Computed values

At the DFT-r2SCAN level, Sr2CoO3H (Immm) shows a longitudinal wave speed cL in a polycrystal of 5.871 km s⁻¹, an isotropic aggregate VS of 3.545 km s⁻¹ and a θD^el of 507.6 K.
According to PET-OMat-S (machine-learned potential), Al1 Mo1 Ni1 Ti1 (No. 216) has a longitudinal wave speed cL in a polycrystal of 5.771 km s⁻¹, an isotropic aggregate VS of 2.766 km s⁻¹ and a θD^el of 382.3 K.